First-principles data

Formula; Symmetry; System; Method; Remark; Formation energy with Fermi level in mid gap [eV]
InGeS3; P-31m; arsenic dopant on a sulfur site (As_{S}), under the most favorable growth conditions for the defect; r²SCAN+rVV10 with HSE06 band edges; -; 1.33
Cu2HgSnSeS3; Cm; Se vacancy, in the growth that favours it most; r²SCAN with HSE06 band edges; -; 0.75
pseudowollastonite-type barium germanate; -; hydrogen interstitial (H_{i}), under the most favorable growth conditions for the defect; r²SCAN with HSE06 band edges; -; 0.37
Hg2(AsO4)F; C2/c; N on O's site, site 8f at 0.2 0.34 0.68, in equilibrium with the phases into which the crystal would decompose; r²SCAN with HSE06 band edges; -; 4.51
Li8N2Se; I41md; cerium dopant on a lithium site (Ce_{Li}), 4a site (0, 0, 0.42), most favorable growth conditions for the defect; r²SCAN with HSE06 band edges; -; 2.54
InAl3P4; P-43m; aluminum vacancy defect (v_{Al}), under the most favorable growth conditions for the defect; r²SCAN with HSE06 band edges; -; 3.48
Cu2Al2Se3S; C2; Si on Al's site, in the growth that favours it most; r²SCAN with HSE06 band edges; further charges may be stable; 0.92
BaAgScSe3; P21/m; silver vacancy defect (v_{Ag}), under the most favorable growth conditions for the defect; r²SCAN+rVV10 with HSE06 band edges; -; 0.12
orthorhombic dicalcium silicide; -; lanthanum dopant on a calcium site (La_{Ca}), 4c position, (x, y, z) = (0.02, 0.25, 0.18), growth chemical potentials minimizing the defect's E_form; r²SCAN with HSE06 band edges; further charges may be stable; 0.12
BiSiTe3; P-31m; O on Te's site, in the growth that favours it most; r²SCAN+rVV10 with HSE06 band edges; further charges may be stable; 2.33
Sn3O4; P42/mbc; Cl on O's site, site 8g at 0.33 0.83 0.25, in the growth that favours it most; r²SCAN with HSE06 band edges; -; 1.40
CsNiCl3-type caesium cadmium bromide; -; bromine interstitial (Br_{i}), under the most favorable growth conditions for the defect; r²SCAN+rVV10 with HSE06 band edges; -; 2.14
ZrSnF6; P2/c; F vacancy, site 4g at 0.11 0.2 0.03, in the growth that favours it most; r²SCAN+rVV10 with HSE06 band edges; further charges may be stable; 0.78
Ag2Ta4O11; R-3c; antisite silver on the tantalum sublattice (Ag_{Ta}), 6b lattice site, (x, y, z) = (0, 0, 0), host decomposition phases as chemical reservoirs; r²SCAN with HSE06 band edges; -; 1.97
ZnGa4As4S; R3m; oxygen dopant on an arsenic site (O_{As}), 3a site (0, 0, 0.95), most favorable growth conditions for the defect; r²SCAN with HSE06 band edges; -; 2.01
K2Zr(BO3)2; R-3m; interstitial O, in the growth that favours it most; r²SCAN with HSE06 band edges; -; 2.25
Na4CdU3N8; R-3m; carbon dopant on a nitrogen site (C_{N}), 6c site (0, 0, 0.23), in equilibrium with the host's decomposition products; r²SCAN with HSE06 band edges; further charges may be stable; 5.32
ZnAl2S4; Fd-3m; Al vacancy, in the growth that favours it most; r²SCAN with HSE06 band edges; further charges may be stable; 2.79
SrBe2N2; I4/mcm; aluminum dopant on a beryllium site (Al_{Be}), under the most favorable growth conditions for the defect; r²SCAN with HSE06 band edges; -; 0.80
Hf2N2Se; P63/mmc; selenium interstitial (Se_{i}), under the most favorable growth conditions for the defect; r²SCAN with HSE06 band edges; further charges may be stable; 6.32
2H-silicon carbide; -; boron dopant on a carbon site (B_{C}), under the most favorable growth conditions for the defect; r²SCAN with HSE06 band edges; -; 1.32
HfSe3 (hafnium triselenide); P21/m; bromine dopant on a selenium site (Br_{Se}), crystallographic site 2e at (0.74, 0.25, 0.45), synthesis conditions most favoring the defect; r²SCAN+rVV10 with HSE06 band edges; further charges may be stable; 0.89
Cs2RbGe2Br7; C2/m; barium dopant on a cesium site (Ba_{Cs}), host decomposition products as atomic reservoirs; r²SCAN+rVV10 with HSE06 band edges; further charges may be stable; 1.33
AuSbO3; C2/m; Cl on O's site, site 4i at 0.45 0 0.68, in equilibrium with the phases into which the crystal would decompose; r²SCAN with HSE06 band edges; "further charges may be stable; The perfect crystal gains by a distortion that a defect or a carrier set off in another calculation, so it is probably unstable at 0 K, and these numbers are for the undistorted form"; 2.96